Simulation summary

CsKMoBr₆ (space group P312)
functional: r²SCAN+U+rVV10
Neel temperature: 1.9 K
mean field temperature: 2.8 K
Curie Weiss temperature: -0.66 K
magnon bandwidth: 0.85 meV
fastest magnon speed: 0.46 km/s
slowest magnon speed: 0.29 km/s